{"formula": "SrAgScSe3", "sg": "P21/m", "xc": "r2SCAN shifted to the HSE06 gap", "static index of refraction (electronic only)": 2.66, "optical permittivity ε_opt": 7.06, "n at 589 nm": 2.97, "Δn (long-wavelength limit)": 0.066, "Δn at 589 nm": 0.162, "optical absorption edge at 1 μm⁻¹ (direct transitions only) [eV]": 2.13}
{"formula": "CuC₄N₁₀H₁₀Br₂", "sg": "P1̄", "xc": "r2SCAN+rVV10 shifted to the HSE06 gap", "static index of refraction (electronic only)": 1.77, "optical permittivity ε_opt": 3.13, "n at 589 nm": 1.81, "Δn (long-wavelength limit)": 0.204, "Δn at 589 nm": 0.223, "Abbe number (νd)": 26}
{"formula": "CsGaHP₃O₁₀", "sg": "C2", "xc": "r2SCAN shifted to the HSE06 gap", "static index of refraction (electronic only)": 1.56, "optical permittivity ε_opt": 2.42, "n at 589 nm": 1.57, "Δn (long-wavelength limit)": 0.026, "Δn at 589 nm": 0.027, "Abbe number (νd)": 82}
{"formula": "BaAg₂GeTeS₃", "sg": "P1", "xc": "r2SCAN+rVV10 shifted to the HSE06 gap", "static index of refraction (electronic only)": 2.59, "optical permittivity ε_opt": 6.69, "n at 589 nm": 2.83, "Δn (long-wavelength limit)": 0.194, "Δn at 589 nm": 0.307, "optical absorption edge at 1 μm⁻¹ (direct transitions only) [eV]": 2.33}
{"formula": "Nb₂P₄O₁₅", "sg": "P2₁", "xc": "r2SCAN shifted to the HSE06 gap", "static index of refraction (electronic only)": 1.69, "optical permittivity ε_opt": 2.86, "n at 589 nm": 1.72, "Δn (long-wavelength limit)": 0.060, "Δn at 589 nm": 0.063, "Abbe number (νd)": 42}
{"formula": "KBaPO4", "sg": "Pnma", "xc": "r2SCAN shifted to the HSE06 gap", "static index of refraction (electronic only)": 1.66, "optical permittivity ε_opt": 2.74, "n at 589 nm": 1.67, "Δn (long-wavelength limit)": 0.008, "Δn at 589 nm": 0.008, "Abbe number (νd)": 69}
{"formula": "ordered Hf₀.₇₅Ti₀.₂₅O₂", "sg": "I4̄2m", "xc": "r2SCAN shifted to the HSE06 gap", "static index of refraction (electronic only)": 2.14, "optical permittivity ε_opt": 4.59, "n at 589 nm": 2.18, "Δn (long-wavelength limit)": 0.104, "Δn at 589 nm": 0.113, "Abbe number (νd)": 41}
{"formula": "AgMg2InS4", "sg": "I-42m", "xc": "r2SCAN shifted to the HSE06 gap", "static index of refraction (electronic only)": 2.18, "optical permittivity ε_opt": 4.75, "n at 589 nm": 2.29, "Δn (long-wavelength limit)": 0.014, "Δn at 589 nm": 0.024, "Abbe number (νd)": 12}
{"formula": "CrVO3", "sg": "P1", "xc": "r2SCAN+U shifted to the HSE06 gap", "static index of refraction (electronic only)": 2.33, "optical permittivity ε_opt": 5.42, "n at 589 nm": 2.46, "Δn (long-wavelength limit)": 0.042, "Δn at 589 nm": 0.061, "optical absorption edge at 1 μm⁻¹ (direct transitions only) [eV]": 2.63}
{"formula": "Tm2O3", "sg": "C2/m", "xc": "r2SCAN shifted to the HSE06 gap", "static index of refraction (electronic only)": 1.94, "optical permittivity ε_opt": 3.76, "n at 589 nm": 1.97, "Δn (long-wavelength limit)": 0.038, "Δn at 589 nm": 0.040, "Abbe number (νd)": 50, "expt.": "refractive index = 2.015 (B, at 589 nm)"}
{"formula": "C10H10Cl4N6Zn", "sg": "Cmc21", "xc": "r2SCAN+rVV10 shifted to the HSE06 gap", "static index of refraction (electronic only)": 1.72, "optical permittivity ε_opt": 2.97, "n at 589 nm": 1.76, "Δn (long-wavelength limit)": 0.249, "Δn at 589 nm": 0.280, "Abbe number (νd)": 27}
{"formula": "Ca3(SeO3)2Cl2", "sg": "C2", "xc": "r2SCAN shifted to the HSE06 gap", "static index of refraction (electronic only)": 1.79, "optical permittivity ε_opt": 3.20, "n at 589 nm": 1.81, "Δn (long-wavelength limit)": 0.113, "Δn at 589 nm": 0.121, "Abbe number (νd)": 43}
{"formula": "BaTi4O9", "sg": "Pmmn", "xc": "r2SCAN shifted to the HSE06 gap", "static index of refraction (electronic only)": 2.18, "optical permittivity ε_opt": 4.73, "n at 589 nm": 2.24, "Δn (long-wavelength limit)": 0.054, "Δn at 589 nm": 0.057, "Abbe number (νd)": 24, "expt.": "refractive index = 2.41 (orthorhombic, at 589 nm, middle principal value)"}
{"formula": "Li₈Sb₂S", "sg": "Immm", "xc": "r2SCAN shifted to the HSE06 gap", "static index of refraction (electronic only)": 2.64, "optical permittivity ε_opt": 6.98, "n at 589 nm": 3.05, "Δn (long-wavelength limit)": 0.092, "Δn at 589 nm": 0.394, "optical absorption edge at 1 μm⁻¹ (direct transitions only) [eV]": 1.96}
{"formula": "Ca₃Fe₆Sn₂O₁₆", "sg": "Pm", "xc": "r2SCAN+U shifted to the HSE06 gap", "static index of refraction (electronic only)": 2.10, "optical permittivity ε_opt": 4.41, "n at 589 nm": 2.19, "Δn (long-wavelength limit)": 0.095, "Δn at 589 nm": 0.114, "optical absorption edge at 1 μm⁻¹ (direct transitions only) [eV]": 3.07}
{"formula": "NaBaInS₃", "sg": "Cmcm", "xc": "r2SCAN+rVV10 shifted to the HSE06 gap", "static index of refraction (electronic only)": 2.22, "optical permittivity ε_opt": 4.94, "n at 589 nm": 2.34, "Δn (long-wavelength limit)": 0.039, "Δn at 589 nm": 0.037, "optical absorption edge at 1 μm⁻¹ (direct transitions only) [eV]": 2.74}
{"formula": "NiTiTaO₆", "sg": "P4₂nm", "xc": "r2SCAN+U shifted to the HSE06 gap", "static index of refraction (electronic only)": 2.49, "optical permittivity ε_opt": 6.20, "n at 589 nm": 2.83, "Δn (long-wavelength limit)": 0.287, "Δn at 589 nm": 0.355, "optical absorption edge at 1 μm⁻¹ (direct transitions only) [eV]": 2.28}
{"formula": "BaGa₂GeO₆", "sg": "C2/c", "xc": "r2SCAN shifted to the HSE06 gap", "static index of refraction (electronic only)": 1.73, "optical permittivity ε_opt": 3.01, "n at 589 nm": 1.76, "Δn (long-wavelength limit)": 0.085, "Δn at 589 nm": 0.090, "Abbe number (νd)": 41}
{"formula": "Ba₂InSbO", "sg": "P2₁/m", "xc": "r2SCAN+rVV10 shifted to the HSE06 gap", "static index of refraction (electronic only)": 3.17, "optical permittivity ε_opt": 10.1, "n at 589 nm": 3.38, "Δn (long-wavelength limit)": 0.622, "Δn at 589 nm": 0.960, "optical absorption edge at 1 μm⁻¹ (direct transitions only) [eV]": 0.68}
{"formula": "Sr₂CdSbP", "sg": "Cmc2₁", "xc": "r2SCAN+rVV10 shifted to the HSE06 gap", "static index of refraction (electronic only)": 3.05, "optical permittivity ε_opt": 9.31, "n at 589 nm": 3.59, "Δn (long-wavelength limit)": 0.088, "Δn at 589 nm": 0.118, "optical absorption edge at 1 μm⁻¹ (direct transitions only) [eV]": 1.37}
{"formula": "Na₃PaPu₂N₆", "sg": "C2/m", "xc": "r2SCAN shifted to the HSE06 gap", "static index of refraction (electronic only)": 3.84, "optical permittivity ε_opt": 14.8, "n at 589 nm": 2.62, "Δn (long-wavelength limit)": 3.244, "Δn at 589 nm": 3.753, "optical absorption edge at 1 μm⁻¹ (direct transitions only) [eV]": 1.37}
{"formula": "TaO₂At", "sg": "Cmcm", "xc": "r2SCAN+rVV10 shifted to the HSE06 gap", "static index of refraction (electronic only)": 2.69, "optical permittivity ε_opt": 7.25, "n at 589 nm": 2.78, "Δn (long-wavelength limit)": 0.049, "Δn at 589 nm": 0.847, "optical absorption edge at 1 μm⁻¹ (direct transitions only) [eV]": 1.43}
{"formula": "Sr₃InCrO₆", "sg": "R3̄c", "xc": "r2SCAN+U shifted to the HSE06 gap", "static index of refraction (electronic only)": 1.96, "optical permittivity ε_opt": 3.84, "n at 589 nm": 2.00, "Δn (long-wavelength limit)": 0.097, "Δn at 589 nm": 0.109, "Abbe number (νd)": 33}
{"formula": "FrTiTe₂", "sg": "C2/c", "xc": "r2SCAN+rVV10 shifted to the HSE06 gap", "static index of refraction (electronic only)": 2.32, "optical permittivity ε_opt": 5.36, "n at 589 nm": 2.60, "Δn (long-wavelength limit)": 0.370, "Δn at 589 nm": 0.698, "optical absorption edge at 1 μm⁻¹ (direct transitions only) [eV]": 2.28}